Calculated properties

| Formula | Symmetry | Functional | Remark | Result |
|---|---|---|---|---|
| Ti4GaIn | P-6m2 | DFT-PBEsol | - | unit cell volume (6 atoms) 100.6 Å³ |
| InAlO$_3$ | R32 | DFT-PBEsol | - | unit cell volume (hexagonal axes) 322.6 Å³; number of formula units Z 6; volume per atom 10.75 Å³ |
| Sn$_8$Pb | I4/mmm | SevenNet-l3i5 (machine-learned potential) | - | unit cell volume (Z = 2) 512.5 Å³ |
| ordered WS$_{1.25}$Se$_{0.75}$ | P3m1 | GFN1-xTB (tight binding) | - | unit cell volume (12 atoms) 212.3 Å³; volume per atom 17.69 Å³ |
| ScInGa$_2$N$_4$ | P3m1 | DFT (LDA) | - | unit cell volume (8 atoms) 102.2 Å³ |
| Hf$_4$TiC$_5$ | I4/m | DFT-r2SCAN | - | unit cell volume 241.2 Å³; number of formula units Z 2 |
| Nb$_5$Ge$_3$ | I4/mcm | AM05 | - | unit cell volume 520.0 Å³; number of formula units Z 4 |
| Sb$_4$AlP$_5$ | I$\bar{4}$m2 | DFT-PBEsol | - | unit cell volume 509.0 Å³; number of formula units Z 2 |
| GeSiCSn | P3m1 | DFT-PBEsol | - | unit cell volume 73.30 Å³; number of formula units Z 1 |
| Li4SnVO6 | C2 | r2SCAN+U | - | unit cell volume (Z = 2) 222.7 Å³; volume per atom 9.280 Å³ |
| MnVS4 | Cmmm | DFT-PBE | doubtful | unit cell volume 209.8 Å³; number of atoms in the cell 12; volume per atom 17.48 Å³ |
| YCuTe2 | P2/m | DFT-r2SCAN | - | unit cell volume 224.4 Å³; number of formula units Z 2 |
| Ge$_4$SSe$_2$Te | Pm | rev-vdW-DF2 | - | unit cell volume 192.9 Å³; number of atoms in the cell 8; volume per atom 24.11 Å³ |
| ScCuSi | P$\bar{6}$2m | DFT-r2SCAN | - | unit cell volume (9 atoms) 138.8 Å³ |
| strontium iron molybdenum oxide (Sr2FeMoO6) | P2_1/c | r2SCAN+U | - | unit cell volume (20 atoms) 246.8 Å³; volume per atom 12.34 Å³ |
| Y$_2$FeAlO$_6$ | Fm$\bar{3}$m | DFT-PBE | - | unit cell volume (40 atoms) 412.9 Å³ |
| β-CdTeO$_3$ | - | SCAN | - | unit cell volume (Z = 16) 1197 Å³ |
| HfRuI$_6$ | P$\bar{3}$1m | rVV10 | - | unit cell volume (8 atoms) 285.9 Å³; volume per atom 35.74 Å³ |
| Ti$_2$NbZn | I4/mmm | DFT-PBEsol | - | unit cell volume 127.1 Å³; number of formula units Z 2 |
| Nb8Pd | Fmmm | GFN1-xTB (tight binding) | - | unit cell volume 664.5 Å³; number of formula units Z 4 |
| W5B2Si | I4/mcm | SevenNet-l3i5 (machine-learned potential) | - | unit cell volume 413.0 Å³; number of atoms in the cell 32 |
| LiCuHfBr$_6$ | R3 | rVV10 | - | unit cell volume (hexagonal axes) 733.6 Å³; number of atoms in the cell 27 |
| KNaAs$_2$Te$_4$ | P1 | r2SCAN+rVV10 | - | unit cell volume (8 atoms) 280.4 Å³ |
| LaPdGa | P$\bar{6}$m2 | AM05 | - | unit cell volume (3 atoms) 66.17 Å³ |
| Cr$_4$CN | I$\bar{4}$m2 | DFT-PBEsol | - | unit cell volume (Z = 2) 113.4 Å³ |
| Y2C electride | R-3m | optPBE-vdW | - | unit cell volume (hexagonal axes) 207.0 Å³; number of atoms in the cell 9; volume per atom 23.00 Å³ |
| Na3LuCl6 | R3 | DFT-r2SCAN | - | unit cell volume (hexagonal axes, Z = 3) 765.1 Å³ |
| KIn(SeO$_4$)$_2$ | R$\bar{3}$ | DFT-r2SCAN | - | unit cell volume (hexagonal axes, 36 atoms) 540.7 Å³; volume per atom 15.02 Å³ |
| Cs$_2$AgAuO$_2$ | Fmmm | PBE+D3(BJ) | - | unit cell volume 1294 Å³; number of atoms in the cell 48 |
| Sc2GeTe4 | R-3m | DFT-r2SCAN | - | unit cell volume (hexagonal axes) 631.1 Å³; number of atoms in the cell 21 |
| Pb$_2$CdSnSe$_4$ | P3m1 | PET-MAD-S 1.6 (machine-learned potential) | - | unit cell volume (8 atoms) 286.1 Å³ |
| MoInZn$_2$ | P4/mmm | r2SCAN+SOC | - | unit cell volume 68.73 Å³; number of atoms in the cell 4 |